* GaAlP2 (space group P-4m2): optB88-vdW conventional cell volume (4 atoms) 83.66 Å³, volume per atom 20.92 Å³
* SrPtIn (space group P-62m): DFT (r2SCAN) conventional cell volume (Z = 3) 219.9 Å³, volume per atom 24.43 Å³